Computed values

compound, space group, method, remark, result
MgIrSn, P4/nmm, DFT (r2SCAN), -, magnetic moment 0.00 μB/formula unit
Sn4As3, R-3m, r2SCAN+rVV10, -, magnetic moment 0.00 μB per formula unit
MgTi₂O₄, P4₁2₁2, DFT (r2SCAN), -, magnetic moment 0.00 μB per formula unit
HfB₄, P4/mbm, DFT (PBE), -, total spin moment 0.00 μB per formula unit
HfTi, P6̄m2, DFT (r2SCAN), -, total magnetic moment 0.00 μB/formula unit
SrNi₂C₂, C2, DFT (r2SCAN), -, net moment per formula unit 0.00 μB
CrTi₂NbN₄, R3m, TPSS, another spin order may be lower, net moment per formula unit 2.32 μB
Ti₃Co₂Cu, P3̄m1, BEEF-vdW, another spin order may be lower, total magnetic moment per formula unit 0.98 μ_B
C₂Te₂F₆, P2₁/c, r2SCAN+D4, -, magnetic moment per formula unit 0.00 μB
2H delafossite CuAlO₂, -, DFT (r2SCAN), -, total spin moment 0.00 μB per formula unit
C2H8B6O9, P3121, r2SCAN+rVV10, -, total magnetic moment 0.00 μB/formula unit
TaMn₂, P6₃/mmc, r2SCAN+D4, in its own antiferromagnetic order, total moment μ_tot 0.00 μB per formula unit
CoIn, Pm3̄m, r2SCAN-L, another spin order may be lower, total magnetic moment 0.62 μB per formula unit
MnPS₃, C2/m, DFT (LDA), not the ground state, total spin moment 4.96 μB per formula unit
MnRe₂O₈, P3̄m1, r2SCAN+rVV10, -, magnetic moment 0.00 μB/formula unit
Co₄NiPt₂Cu₅, Pmm2, DFT (r2SCAN), another spin order may be lower, magnetic moment 8.97 μB/formula unit
W₃MoS₈, P6̄m2, r2SCAN+D4, -, total spin moment per formula unit 0.00 μB
Ti2IrCo, R-3m, PBEsol+SOC, -, total spin moment per formula unit 0.00 μB
Al₃Ti₈N₇, R3̄m, DFT (r2SCAN), -, net moment 0.00 μB/formula unit
MnFe₃Ni₂, P4mm, hybrid DFT (HSE06), another spin order may be lower, total spin moment per formula unit 14.88 μB
Ta4Cr2C3P3, C2/c, DFT (r2SCAN), -, magnetic moment 4.52 μB/formula unit
TlBiO₂(NO₃)₂, I2₁2₁2₁, r2SCAN+rVV10, -, magnetic moment per formula unit 0.00 μB
Na₇Sr₈Mn₈CuH₄₈, Imm2, hybrid DFT (HSE06), the magnetic order is undecided, magnetic moment per formula unit 8.00 μB
CuGaO(PO4), C2/m, DFT (r2SCAN), -, net moment 0.00 μB/formula unit
LiHg₂In, Fm3̄m, DFT (LDA), -, magnetic moment per formula unit 0.00 μB
Li₃GdBr₆, C2/c, PBE+U, another spin order may be lower, total spin moment 7.0 μB per formula unit
Rh2VSn, Fm-3m, WC, -, magnetic moment 2.35 μB per formula unit
TiCo, P4/mmm, DFT (r2SCAN), another spin order may be lower, net magnetic moment 0.89 μB per formula unit
Li2MnAlS4, P2/m, DFT (r2SCAN), -, magnetic moment 0.00 μB per formula unit
VSnS₄, P2/m, DFT (r2SCAN), another spin order may be lower, total magnetic moment per formula unit 1.00 μB
Mo5AlGe2, I4/mcm, DFT (r2SCAN), -, total spin moment 0.00 μB/formula unit
LuAcAg₂, Fm3̄m, DFT (r2SCAN), -, magnetic moment per formula unit 0.00 μB